{"formula": "NaZnP", "sg": "P4/nmm, no. 129", "xc": "vdW-DF3-opt2", "cell volume [Å³]": 111.2, "number of formula units Z": 2}
{"formula": "Sr3AgAsO6", "sg": "R-3c, no. 167", "xc": "hybrid DFT (HSE06)", "cell volume (hexagonal axes) [Å³]": 918.1, "number of atoms in the cell": 66}
{"formula": "Ga3AlPAs3", "sg": "Pmm2", "xc": "BEEF-vdW", "cell volume [Å³]": 185.6, "number of formula units Z": 1}
{"formula": "Sr6PdAu3", "sg": "P2_1/m, no. 11", "xc": "DFT (r2SCAN)", "cell volume (Z = 2) [Å³]": 688.0}
{"formula": "TaNbMo2Al12", "sg": "Pmmm, no. 47", "xc": "DFT (r2SCAN)", "cell volume [Å³]": 244.2, "number of formula units Z": 1, "volume per atom [Å³]": 15.27}
{"formula": "SrMnO3", "sg": "Pm-3m, no. 221", "xc": "DFT (PBEsol)", "remark": "not the ground state", "cell volume (5 atoms) [Å³]": 54.43}
{"formula": "Fe2NiGa", "sg": "F-43m", "xc": "r2SCAN-L", "cell volume (Z = 4) [Å³]": 187.4}
{"formula": "AuCd", "sg": "P6_3/mmc, no. 194", "xc": "DFT (PBE)", "cell volume [Å³]": 92.50, "number of formula units Z": 2}
{"formula": "Nb2VSe4Te2", "sg": "P3m1, no. 156", "xc": "rev-vdW-DF2", "cell volume [Å³]": 212.8, "number of formula units Z": 1}
{"formula": "LiAlSe2", "sg": "I-42d, no. 122", "xc": "WC", "cell volume [Å³]": 369.9, "number of formula units Z": 4}
{"formula": "Hf3Ni4", "sg": "R-3, no. 148", "xc": "DFT (PBE)", "cell volume (hexagonal axes) [Å³]": 645.2, "number of atoms in the cell": 42, "volume per atom [Å³]": 15.36}
{"formula": "CuSc3O6", "sg": "P-1, no. 2", "xc": "DFT (r2SCAN)", "cell volume [Å³]": 228.6, "number of atoms in the cell": 20}
{"formula": "BaMg11Hg", "sg": "C2/m, no. 12", "xc": "r2SCAN+rVV10", "cell volume [Å³]": 639.3, "number of atoms in the cell": 26}
{"formula": "TiNiSi", "sg": "P-62m, no. 189", "xc": "DFT (PBEsol)", "cell volume (9 atoms) [Å³]": 115.1, "volume per atom [Å³]": 12.79}
{"formula": "Mg2Ti2NbN5", "sg": "P63mc", "xc": "DFT (r2SCAN)", "cell volume [Å³]": 198.4, "number of formula units Z": 2, "volume per atom [Å³]": 9.920}
{"formula": "ordered NiGe0.4Si0.6", "sg": "P4/mmm, no. 123", "xc": "DFT (PBEsol)", "cell volume (10 atoms) [Å³]": 117.4}
{"formula": "MoSe3", "sg": "Pm-3m", "xc": "DFT (PBE)", "cell volume (4 atoms) [Å³]": 120.9}
{"formula": "Nb3TaMo4", "sg": "P4/mmm, no. 123", "xc": "DFT (PBEsol)", "cell volume [Å³]": 130.5, "number of formula units Z": 1}
{"formula": "ZrTi2Nb2N5", "sg": "I4mm, no. 107", "xc": "DFT (PBEsol)", "cell volume [Å³]": 207.2, "number of formula units Z": 2}
{"formula": "YNbO4", "sg": "C2/m, no. 12", "xc": "DFT (r2SCAN)", "cell volume (Z = 4) [Å³]": 367.0}
{"formula": "NaPb", "sg": "R-3m, no. 166", "xc": "PET-MAD-S 1.6 (machine-learned potential)", "cell volume (hexagonal axes) [Å³]": 173.3, "number of atoms in the cell": 6}
{"formula": "Cr5Ru3", "sg": "P4/mmm, no. 123", "xc": "DFT (LDA)", "cell volume (8 atoms) [Å³]": 94.44}
{"formula": "bcc In", "xc": "DFT (PBE)", "cell volume (2 atoms) [Å³]": 55.70}
{"formula": "LaFeGa", "sg": "C2/m, no. 12", "xc": "DFT (r2SCAN)", "cell volume (12 atoms) [Å³]": 259.1, "volume per atom [Å³]": 21.59}
{"formula": "Sc2O2S", "sg": "Immm, no. 71", "xc": "OFR2", "cell volume (Z = 2) [Å³]": 155.0}
{"formula": "AlIr", "sg": "R-3m, no. 166", "xc": "PET-MAD-S 1.6 (machine-learned potential)", "cell volume (hexagonal axes) [Å³]": 85.18, "number of formula units Z": 3}
{"formula": "MgAl3", "sg": "R-3m, no. 166", "xc": "DFT (r2SCAN)", "cell volume (hexagonal axes, Z = 3) [Å³]": 209.0}
{"formula": "ordered GaP0.5As0.5", "sg": "P3m1, no. 156", "xc": "DFT (PBE)", "cell volume [Å³]": 177.9, "number of atoms in the cell": 8}
{"formula": "NaCuIn2Se2Te2", "sg": "C2", "xc": "DFT (LDA)", "cell volume (Z = 2) [Å³]": 466.1}
{"formula": "CuGa5Te8", "sg": "P-42m, no. 111", "xc": "r2SCAN+rVV10", "cell volume [Å³]": 416.1, "number of atoms in the cell": 14}
{"formula": "NaAuPbSe2", "sg": "P2/c, no. 13", "xc": "DFT (r2SCAN)", "cell volume [Å³]": 275.7, "number of formula units Z": 2}
{"formula": "Hf2MnFeIr2Al2", "sg": "P-4m2, no. 115", "xc": "rVV10", "cell volume [Å³]": 121.2, "number of formula units Z": 1}